Calculated properties

Within DFT-r2SCAN, Heusler Co2MnSb is found to have a magnetic moment per formula unit of 6.0 μB. InAl2BiSb2 in P3m1 was studied in r2SCAN+rVV10, where its magnetic moment per formula unit equals 0.00 μB. Within DFT-r2SCAN, Mn3Ni in P4/mmm is found to have a magnetic moment per formula unit of 4.81 μB. BaNiTe2O8 in R-3 was studied in DFT-r2SCAN (remark: another spin order may be lower), where its magnetic moment per formula unit equals 2.00 μB.